Calculated properties

1. Er2(C2O4)(HPO3)2·4H2O in P-1: r2SCAN S_vib(50 K) 39 J/(mol K), S_vib(100 K) 129 J/(mol K), S_vib(200 K) 303 J/(mol K), S_vib(298 K) 447 J/(mol K), S_vib(600 K) 783 J/(mol K), S_vib(1000 K) 1086 J/(mol K)
2. Hf2ZrBi in P4/mmm: r2SCAN energy above hull (E_hull) 96 meV/atom, cohesive energy per atom 5.33 eV atom⁻¹, D(E_F) 0.96 per eV per atom, bare Sommerfeld coefficient 9.00 mJ/(mol K²), calculated density 11.94 g/cm^3, formation energy with SOC -0.138 eV atom⁻¹
3. Ti4SiN3 in P6_3/mmc, element: Si: r2SCAN, harmonic, at constant volume lattice specific heat at 298 K in the harmonic approximation (r2SCAN) 152.0 J/(mol K)
4. (110) Co2HfSc surface in P4/mmm, 4.4 Å thick layer: PBEsol+DMFT coefficient of the T-linear term in the electronic heat capacity 13.572 mJ/(mol K²)
5. BiZrHf in P4/nmm: r2SCAN energy above hull (E_hull) 46 meV/atom, cohesive energy per atom 5.06 eV atom⁻¹, D(E_F) 0.70 per eV per atom, bare Sommerfeld coefficient 4.95 mJ/(mol K²), calculated density 11.29 g/cm^3, formation energy with SOC -0.250 eV atom⁻¹
6. Nb5P4 in I4/m: r2SCAN energy above hull (E_hull) 179 meV/atom, cohesive energy per atom 5.95 eV atom⁻¹, D(E_F) 0.37 per eV per atom, bare Sommerfeld coefficient 7.83 mJ/(mol K²), calculated density 6.07 g/cm^3
7. Zn3PtRh2Y3 in P-62m: r2SCAN energy above hull (E_hull) 25 meV/atom, cohesive energy per atom 4.53 eV atom⁻¹, D(E_F) 0.61 per eV per atom, bare Sommerfeld coefficient 12.87 mJ/(mol K²), calculated density 8.39 g/cm^3, formation energy with SOC -0.816 eV atom⁻¹
8. TlMoOF2 in Imma, Imma ordered phase: PBEsol+DMFT coefficient of the T-linear term in the electronic heat capacity 17.040 mJ/(mol K²)
9. Ga4Ag3MgLa2 in P-4m2: r2SCAN energy above hull (E_hull) 104 meV/atom, cohesive energy per atom 3.39 eV atom⁻¹, D(E_F) 0.49 per eV per atom, bare Sommerfeld coefficient 11.6 mJ/(mol K²), calculated density 6.98 g/cm^3
10. AlPdNiSc in F-43m: r2SCAN energy above hull (E_hull) 30 meV/atom, cohesive energy per atom 4.86 eV atom⁻¹, D(E_F) 0.51 per eV per atom, bare Sommerfeld coefficient 4.76 mJ/(mol K²), calculated density 6.64 g/cm^3
11. InLiF4 in Pbcn: r2SCAN heat capacity C_v at 50 K 21.0 J/(mol K), heat capacity C_v at 100 K 57.0 J/(mol K), heat capacity C_v at 200 K 104.4 J/(mol K), heat capacity C_v at 298 K 124.8 J/(mol K), heat capacity C_v at 600 K 142.8 J/(mol K), heat capacity C_v at 1000 K 147.0 J/(mol K)
12. (001) NiCo4 surface in Immm, 12.2 Å thick layer: PBEsol+DMFT coefficient of the T-linear term in the electronic heat capacity 80.60 mJ/(mol K²)
13. OsTiGe in Ima2: r2SCAN energy above hull (E_hull) 0.0 meV/atom, cohesive energy per atom 6.14 eV atom⁻¹, D(E_F) 0.27 per eV per atom, bare Sommerfeld coefficient 1.89 mJ/(mol K²), calculated density 11.49 g/cm^3, formation energy with SOC -0.565 eV atom⁻¹
14. Bi6SnLa2 in C2/m: r2SCAN+rVV10 energy above hull (E_hull) 81 meV/atom, cohesive energy per atom 3.53 eV atom⁻¹, D(E_F) 0.48 per eV per atom, bare Sommerfeld coefficient 10.08 mJ/(mol K²), calculated density 9.54 g/cm^3, formation energy with SOC -0.523 eV atom⁻¹
15. PdCo6 in I4/mmm: PBEsol+DMFT coefficient of the T-linear term in the electronic heat capacity 140.98 mJ/(mol K²)
16. B2 strontium monosulfide (SrS): r2SCAN heat capacity C_v at 50 K 18.8 J/(mol K), heat capacity C_v at 100 K 35.4 J/(mol K), heat capacity C_v at 200 K 45.2 J/(mol K), heat capacity C_v at 298 K 47.8 J/(mol K), heat capacity C_v at 600 K 49.4 J/(mol K), heat capacity C_v at 1000 K 49.6 J/(mol K); vs observed: SrS (Fm-3m): heat capacity = 49 J/(mol K)